crystal	symmetry	case	method	remark	net magnetic moment μ [μB/atom]
cubic La4Mo6O19	I23, no. 197	-	r2SCAN	the magnetic order is undecided	0.0
hexagonal HoMgGe	P-62m, no. 189	-	r2SCAN	4f moments left out	0.3
trigonal CaMg2N2	P-3m1, no. 164	-	HSE06	-	0.0
monoclinic LaTiVN4	P21/c, no. 14	-	r2SCAN	-	0.0
monoclinic MgV5O12	C2, no. 5	+1% uniaxial strain along [100]	PBEsol	-	0.2
tetragonal WMo2O6	P42/mnm, no. 136	-	r2SCAN+U	-	0.0
rhombohedral SmScP2	R-3m, no. 166	-	PBEsol	-	1.3
orthorhombic Rb2AgVSe4	Fddd, no. 70	(100)-oriented surface, 5.9 Å film	PBEsol	-	0.1
triclinic Cu16Zn7CrSn8Se24S8	P1, no. 1	-	r2SCAN	the magnetic order is undecided	0.1
tetragonal Zr2FeRu5B2	P4/mbm, no. 127	-	r2SCAN	-	0.0
tetragonal MgMnCu4Al2	P4/mmm, no. 123	-	r2SCAN	-	0.5
cubic LaPt3	Pm-3m, no. 221	-	r2SCAN	-	0.0